compound, theory, energy per unit interface area [J m⁻²]
Mo₂B/Si (110), DFT (r2SCAN), 1.24
La/Si (111), DFT (r2SCAN), -2.55